V2CAs [P63/mmc]; rev-vdW-DF2; total spin moment per formula unit: 0.00 μB
BiHg3Te4Br [P63mc]; r2SCAN+D4; total spin moment per formula unit: 0.00 μB
BaBO2Cl [P21]; optB86b-vdW; total spin moment per formula unit: 0.00 μB
Rb5H4 [P-3m1]; r2SCAN+rVV10; total spin moment per formula unit: 0.00 μB
beta-Ga2O3 [C2/m]; DFT-r2SCAN; total spin moment per formula unit: 0.00 μB
LiNiGe2 [Cmcm]; DFT-PBE; total spin moment per formula unit: 0.00 μB
wurtzite-stannite Cu2CdGeS4; DFT-HSE06; total spin moment per formula unit: 0.00 μB
Bi2HfO4F2 [I4/mmm]; DFT-HSE06; total spin moment per formula unit: 0.00 μB
Fe2Mn5CoAl4 [I4mm]; r2SCAN+rVV10 (remark: another spin order may be lower); total spin moment per formula unit: 22.51 μB
Fe2CoNiB2 [Fmm2]; DFT-r2SCAN (remark: another spin order may be lower); total spin moment per formula unit: 5.93 μB
PrZrSb [I4/mmm]; r2SCAN+rVV10 (remark: 4f moments left out); total spin moment per formula unit: 0.40 μB
HfCr4Al3 [P4/mmm]; AM05 (remark: another spin order may be lower); total spin moment per formula unit: 9.84 μB
Ba2NiH5 [P4/nmm]; DFT-r2SCAN; total spin moment per formula unit: 0.00 μB
Na3BN2 [P42/mnm]; DFT-r2SCAN; total spin moment per formula unit: 0.00 μB
Ir4As3Se5 [R3]; r2SCAN+rVV10 (remark: the magnetic order is undecided); total spin moment per formula unit: 0.14 μB
ZrFePt4 [F-43m]; DFT-r2SCAN (remark: another spin order may be lower); total spin moment per formula unit: 3.04 μB
UB4 [P4/mbm]; AM05; total spin moment per formula unit: 0.00 μB
V12FeCo3 [Pmmm]; DFT-r2SCAN; total spin moment per formula unit: 0.00 μB
CuIn5S8 [P-42m]; DFT-r2SCAN; total spin moment per formula unit: 0.00 μB
LaCuPb [P63/mmc]; DFT-r2SCAN; total spin moment per formula unit: 0.00 μB
Sr2Hf2Ta2O11 [P21/m]; DFT-HSE06; total spin moment per formula unit: 0.00 μB
La3Pt4Al7 [C2/m]; r2SCAN+rVV10; total spin moment per formula unit: 0.00 μB
MnCo2Ge [Fm-3m]; WC; total spin moment per formula unit: 5.00 μB
Th4As3S [P2/c]; DFT-r2SCAN; total spin moment per formula unit: 0.00 μB